We ran DFT-r2SCAN on GeHfTe (space group P4/nmm, #129) and found that its density is 9.77 g/cm³, its energy above competing phases is 32 meV/atom, its cohesive energy is 4.90 eV/atom and its states at Fermi level is 0.13 per eV per atom. Experimentally, it has a density of 9.88 g/cm³ (tetragonal, X-ray density). When GeSeTh (space group I4/mmm, #139) is calculated with DFT-r2SCAN, the density is 8.76 g/cm³, the energy above competing phases is -104 meV/atom and the states at Fermi level is 0.168 per eV per atom. Measurements on GeSeTh (phase not stated) find a density of 8.75 g/cm³ (tetragonal, experimental density). When BiO4Os (space group Cmcm, #63) is calculated with DFT-r2SCAN, the density is 9.73 g/cm³, the energy above competing phases is 11 meV/atom and the cohesive energy is 4.85 eV/atom. When NaScS2 (space group R-3m) is calculated with DFT-r2SCAN, the density is 2.73 g/cm³, the energy above competing phases is -168 meV/atom and the cohesive energy is 4.77 eV/atom. When CuSn2Sr (space group Cmcm, #63) is calculated with DFT-r2SCAN, the density is 6.33 g/cm³, the energy above competing phases is -7 meV/atom, the cohesive energy is 3.52 eV/atom and the states at Fermi level is 0.33 per eV per atom. When CN2Sm (space group R-3m, #166) is calculated with DFT-r2SCAN, the density is 5.34 g/cm³ and the states at Fermi level is 0.37 per eV per atom. We ran r2SCAN+rVV10 on rock-salt cadmium selenide and found that its density is 7.02 g/cm³, its energy above competing phases is 63 meV/atom, its cohesive energy is 2.67 eV/atom and its states at Fermi level is 0.05 per eV per atom. As measured, CdSe (P63mc) has a cohesive energy of 2.46 eV per atom (Born-Haber cycle). As measured, CdSe (cadmoselite, wurtzite type, P63mc) has a density of 5.66 g/cm³ (X-ray density). When YAuSn (space group R3m) is calculated with r2SCAN+rVV10, the density is 9.30 g/cm³, the energy above competing phases is 32 meV/atom, the cohesive energy is 4.81 eV/atom and the states at Fermi level is 0.12 per eV per atom.